YFeW₂O₈ in P1̄, evaluated at temperature T = 600 K | r2SCAN+U | cubic-to-harmonic force ratio in percent at classical thermal displacements 21 | 4ph percentage of the scattering rate of heat-carrying modes 12 | tunnelling contribution as a percentage of thermal conductivity 38
KLiTe in P4/nmm, evaluated at temperature T = 300 K | r2SCAN+rVV10 | cubic-to-harmonic force ratio in percent at classical thermal displacements 24 | 4ph percentage of the scattering rate of heat-carrying modes 17 | tunnelling contribution as a percentage of thermal conductivity 2